{"compound": "monoclinic Rh6B3As", "space_group": "P21/m", "method": "DFT (r2SCAN)", "avg. Bader charge (Rh) [e]": -0.09, "avg. Bader charge (B) [e]": 0.14, "avg. Bader charge (As) [e]": 0.11}
{"compound": "rammelsbergite (nickel diarsenide)", "space_group": "Pnnm", "observed": "density = 7.09 g/cm³ (marcasite, 298 K)", "method": "DFT (r2SCAN)", "density [g/cc]": 7.10, "energy above the convex hull of competing phases [meV/atom]": -55, "cohesive energy per atom [eV per atom]": 3.74, "DOS at EF [per eV per atom]": 0.39}
{"compound": "monoclinic SnGeS3", "space_group": "P21/c", "system": "S self-interstitial, Δμ at the growth limit of lowest defect ΔHf", "method": "r2SCAN+rVV10 with HSE06 band edges", "defect formation energy E^f for a mid-gap Fermi level [eV]": 0.95}
{"compound": "hexagonal Ba4Nb3O12", "space_group": "P63mc", "method": "DFT (r2SCAN)", "remark": "has imaginary modes; may be too low, without LO-TO splitting", "ω_max [cm⁻¹]": 821}
{"compound": "V4CrFe", "space_group": "C2/m", "method": "DFT (r2SCAN)", "shear modulus G [GPa]": 88.1, "Young's modulus E [GPa]": 218, "Poisson's coefficient ν": 0.24, "density [g/cc]": 6.90, "bulk modulus under hydrostatic loading [GPa]": 137, "universal anisotropy": 0.30}
{"compound": "rhombohedral ThW6Te8", "space_group": "R-3", "method": "r2SCAN+rVV10", "enthalpy of formation [eV per atom]": -0.2}
{"compound": "tetragonal ordered Hg0.25Cd0.75Te", "space_group": "I-42m", "system": "hole transport", "method": "r2SCAN + SOC", "remark": "The undoped crystal's own electrons and holes change the coefficient by 10 μV/K or more up to 10¹⁸ per cm³ at 600 K and up to 10¹⁹ at 900 K, and the second set's often at heavier doping and lower temperature too. Those values hang on the gap, and on giving electrons and holes the same relaxation time. r2SCAN usually makes a gap too narrow. HSE06 gives these bands a gap of 0.87 eV", "thermoelectric power (TEP) at 300 K with doping of 1e+18 per cubic centimetre [uV/K]": 458, "thermoelectric power (TEP) at 300 K with doping of 1e+19 per cubic centimetre [uV/K]": 264, "thermoelectric power (TEP) at 300 K with doping of 1e+20 per cubic centimetre [uV/K]": 101, "thermoelectric power (TEP) at 300 K with doping of 1e+21 per cubic centimetre [uV/K]": 30}
{"compound": "tetragonal CuCoCrO4", "space_group": "P4122", "system": "for T = 300 K", "method": "r2SCAN+U", "cubic-to-harmonic force ratio in percent at classical thermal displacements": 14, "percent of heat-carrying phonon scattering due to four-phonon processes": 10, "percentage of lattice thermal conductivity from wave-like tunnelling": 9}
{"compound": "monoclinic Ni4GaGe3", "space_group": "Cm", "method": "DFT (r2SCAN)", "avg. Bader charge (Ni) [e]": -0.22, "avg. Bader charge (Ga) [e]": 0.44, "avg. Bader charge (Ge) [e]": 0.14}
{"compound": "Na2TlSbSe4", "space_group": "I-42m", "method": "DFT (r2SCAN)", "density [g/cc]": 4.635, "mean nearest-neighbor separation [Å]": 2.715, "cell parameter a [Å]": 7.627, "unit-cell edge length c [Å]": 8.473, "mean distance d_avg of the 4 nearest atoms from the Sb site [Å]": 2.489}
{"compound": "fluorite-type AuGa2", "method": "DFT (r2SCAN)", "bulk modulus B0 [GPa]": 87}
{"compound": "UGeCl6", "space_group": "R-3", "method": "hybrid DFT (HSE06)", "highest U on-site moment magnitude within atom-centered spheres [μ_B]": 1.88}
{"compound": "Pm-3m ScAl3(111) on P-3m1 La2O3(0001)", "method": "r2SCAN+rVV10 with HSE06 band edges", "remark": "this method failed a lab check: a barrier's change between two metals on one substrate", "n-type barrier height [eV]": 1.06, "p-type barrier height [eV]": 4.22}
{"compound": "orthorhombic La2AgSi3", "space_group": "Fmmm", "method": "DFT (r2SCAN)", "reflectance (λ = 450 nm) [%]": 42, "reflectance (λ = 550 nm) [%]": 44, "reflectance (λ = 633 nm) [%]": 47, "reflectance (λ = 650 nm) [%]": 47}
{"compound": "monoclinic ordered Cs3AuBr0.5Cl1.5", "space_group": "C2/m", "method": "r2SCAN+rVV10", "hull distance [meV/atom]": 65, "cohesive energy per atom [eV per atom]": 3.03, "density [g/cc]": 4.36, "DFT+SOC formation energy [eV per atom]": -1.534}
{"compound": "orthorhombic FePd6Cu5", "space_group": "Cmmm", "method": "r2SCAN + SOC", "magnetic hardness parameter κ": 0.86, "upper bound on (BH)_max [kJ/m³]": 20, "spin-only magnetisation [T]": 0.32}